Simulation summary

## C-type Gd2O3
HSE06 results
total spin moment: 0.00 μB/formula unit

## Heusler HfCo2Sn in Fm-3m
HISS results
total spin moment: 2.32 μB/formula unit

## trigonal Mo2H3 in P-3m1, no. 164
r²SCAN results
total spin moment: 0.00 μB/formula unit

## cubic Rh3Ca4H12 in Im-3m, no. 229
r²SCAN results
total spin moment: 0.00 μB/formula unit

## Rh3Bi4 in C2/m
r2SCAN+rVV10 results
total spin moment: 0.00 μB/formula unit

## Ca2LaTaO6 in Pc
HSE06 results
total spin moment: 0.00 μB/formula unit

## monoclinic NiBaF5 in C2/m, no. 12
r2SCAN+U results
total spin moment: 0.00 μB/formula unit

## cubic VFeO4 in P-43m, no. 215
r2SCAN+U results
total spin moment: 0.00 μB/formula unit

## UCu2Si2 in P4/nmm
AM05 results
remark: another spin order may be lower
total spin moment: 2.13 μB/formula unit

## Sr5Sn2As6 in Pbam
r2SCAN+rVV10 results
total spin moment: 0.00 μB/formula unit

## FeO in I-4m2
r2SCAN+rVV10 results
total spin moment: 0.00 μB/formula unit

## tetragonal Ni4Fe in I4/m, no. 87
r²SCAN results
total spin moment: 5.82 μB/formula unit

## orthorhombic BiSn2In in Pmmn, no. 59
r2SCAN+rVV10 results
total spin moment: 0.00 μB/formula unit

## tetragonal Zn2Ni9Mo in P4/mmm, no. 123
r²SCAN results
total spin moment: 0.00 μB/formula unit

## TlBaSn2N2 in P-3m1
r2SCAN+rVV10 results
total spin moment: 0.00 μB/formula unit

## cubic CrNaRb2H6 in Fm-3m, no. 225
r²SCAN results
total spin moment: 0.00 μB/formula unit

## inverse spinel Ga2CoO4 in Imma, no. 74
r2SCAN+D4 results
remark: in its own antiferromagnetic order
total spin moment: 0.00 μB/formula unit

## orthorhombic FeLaCaO4 in Aem2, no. 39
r2SCAN+U results
total spin moment: 0.00 μB/formula unit

## MnCoB2 in P21/m
GGA-PBEsol results
remark: other calculations of this phase find no net moment
total spin moment: 1.85 μB/formula unit

## Hf4AlN2 in Cmcm
GGA-PBEsol results
total spin moment: 0.00 μB/formula unit

## trigonal Mn2CaAs2 in P-3m1, no. 164
rSCAN results
total spin moment: 0.00 μB/formula unit

## 2H delafossite InCuO2
HSE06 results
total spin moment: 0.00 μB/formula unit

## HfTi4In5 in P4/m
GGA-PBEsol results
total spin moment: 0.00 μB/formula unit

## tolbachite (CuCl2) in C2/m
vdW-DF-cx results
remark: in its own antiferromagnetic order
total spin moment: 0.00 μB/formula unit